{"formula": "HfCoPtIn", "sg": "F-43m", "xc": "r²SCAN", "formation energy per atom [eV atom⁻¹]": -0.65}
{"formula": "BiC2SbTi4", "sg": "P-6m2, No. 187", "xc": "r²SCAN", "formation energy per atom [eV atom⁻¹]": -0.69}
{"formula": "CSiZr2", "sg": "Pmn21, No. 31", "xc": "PBEsol", "formation energy per atom [eV atom⁻¹]": -0.56}
{"formula": "Nb2S8TaW", "sg": "P3m1, No. 156", "xc": "LDA", "remark": "doubtful: it includes the strain energy of another functional's geometry", "formation energy per atom [eV atom⁻¹]": -1.14}
{"formula": "HfPd6Ti5", "sg": "Cmmm, No. 65", "xc": "r²SCAN", "formation energy per atom [eV atom⁻¹]": -0.55}
{"formula": "CdMgSSe3Zn2", "sg": "Cm, No. 8", "xc": "MACE-MPA-0+D3(BJ) (machine-learned potential)", "formation energy per atom [eV atom⁻¹]": -0.83}
{"formula": "Ag3TeF8", "sg": "C222", "xc": "r²SCAN", "formation energy per atom [eV atom⁻¹]": -1.53}
{"formula": "beta-strontium cyanamide", "xc": "r²SCAN", "formation energy per atom [eV atom⁻¹]": -0.98, "measured": "SrCN2 (phase not stated): formation enthalpy = -72.5 kcal/mol (298 K)"}